## NpO8PbTe2 (#12)
r2SCAN+rVV10 results
nearest neighbours (Np–O): 1.80 Å
nearest neighbours (Te–O): 1.84 Å
nearest neighbours (Pb–O): 2.48 Å

## Cl7Nb3Te (#164)
r2SCAN+rVV10 results
nearest neighbours (Nb–Cl): 2.42 Å
nearest neighbours (Nb–Te): 2.71 Å

## Cu2NiSr8 (#12)
r2SCAN+rVV10 results
nearest neighbours (Cu–Cu): 2.43 Å
nearest neighbours (Sr–Ni): 2.88 Å
nearest neighbours (Sr–Cu): 3.11 Å

## IrMgScSn (#216)
r2SCAN results
nearest neighbours (Mg–Sn): 2.84 Å
nearest neighbours (Sc–Ir): 2.84 Å
nearest neighbours (Sc–Mg): 2.84 Å

## CaCoLa2O6 (#2)
r2SCAN+U results
nearest neighbours (Co–O): 1.88 Å
nearest neighbours (Ca–O): 2.23 Å
nearest neighbours (La–O): 2.41 Å

## Mg8Rh4B (Fd-3m)
r2SCAN results
nearest neighbours (Rh–B): 2.01 Å
nearest neighbours (Mg–B): 2.63 Å
nearest neighbours (Mg–Rh): 2.71 Å

## Ge3Te4 (#12)
r2SCAN+rVV10 results
nearest neighbours (Ge–Te): 2.81 Å

## Co4P4Sc3 (#71)
r2SCAN results
nearest neighbours (Co–P): 2.24 Å
nearest neighbours (Sc–P): 2.63 Å